Simulation summary

MnRu3Si8 [C2/m], double counting: fixed, kelvin: 600 by r²SCAN+DMFT at 600 K with a fixed double counting => magnetic ions' share of the states at the poorer edge of the gap by DMFT, taken as 0 if there is no gap or a wide band sets it 0.00 %
V2Fe2Co [Cmcm] by r2SCAN meta-GGA => resistivity times mean free path along worst axis 15.6 ×10⁻¹⁶ Ω m², spin polarisation of current 12 %
Ca2Co2Ge2C [C2/m] by r2SCAN meta-GGA => density of states within about 0.2 eV of the Fermi level 0.548 states/eV per atom
CuAg2C3N3S3 [Cm], +3.6% biaxial strain in the (001) plane by DFT-LDA => energy relative to the unstrained cell 8.354 meV/atom, mean in-plane stress, positive in tension 1.893 GPa
Mg4RhIrIn2 [P-6m2] by r2SCAN meta-GGA => absorption of a small sphere in water (400 to 700 nm) 25 μm²/μm³, absorption of a small sphere in water (700 to 1350 nm) 7.6 μm²/μm³
ScZr3N4 [Pm-3m] by r2SCAN meta-GGA => electron phonon coupling lambda 0.60, three lowest branches share of lambda 17 %, superconducting temperature 5.6 K, superconducting temperature anisotropic 6.3 K, superconducting temperature by McMillan's formula 6.3 K, superconducting temperature by Allen and Dynes formula 6.5 K
In4N2PAs [Pm], +4.5% shear strain between [010] and [001] by PET-OMAD-S (machine-learned potential) => lowest optical phonon at the zone centre (negative if imaginary) 39.94 cm⁻¹
Pt2AgAu9 [P4/mmm] by r2SCAN meta-GGA => electrons per atom (filled shells, Pt 5d) 9.2, band centre from the Fermi level (filled shells, Pt 5d) -2.24 eV, electrons per atom (filled shells, Ag 4d) 9.9, band centre from the Fermi level (filled shells, Ag 4d) -4.48 eV, electrons per atom (filled shells, Au 5d) 9.7, band centre from the Fermi level (filled shells, Au 5d) -4.13 eV
(NH4)2MgF4 [P21/c] by HSE06 hybrid DFT => calculated least direct gap 8.63 eV, calculated band gap with spin-orbit coupling 8.63 eV
Ca4PtSn3 [Pmm2] by r2SCAN meta-GGA => states at the Fermi level per eV per atom of its element (Ca 3d) 0.42, states at the Fermi level per eV per atom of its element (Pt 5d) 0.30, states at the Fermi level per eV per atom of its element (Sn 5s) 0.026, states at the Fermi level per eV per atom of its element (Sn 5p) 0.49
Cs2AuCdO [P21/m] by HSE06 hybrid DFT => density of states within about 0.2 eV of the Fermi level 0.155 states/eV per atom
BaSiS3 [C2/m] by HSE06+BSE => binding energy of the lowest direct exciton 0.607 eV, reflectance at 589 nm 16.31 %, refractive index at 589 nm 2.355